| compound | symmetry | method | result |
|---|---|---|---|
| W7Al | Im-3m | r²SCAN | unit-cell volume (16 atoms) 251.4 Å³ |
| zirconium gallium carbide (Zr2GaC) | #166 | PBEsol | unit-cell volume (hexagonal axes, 12 atoms) 197.4 Å³ |
| yttrium palladium phosphide (YPdP) | #194 | OFR2 | unit-cell volume 110.8 Å³; number of formula units Z 2 |
| Sr3FeWO7 | I4mm | PBE | unit-cell volume (24 atoms) 334.3 Å³; volume per atom 13.93 Å³ |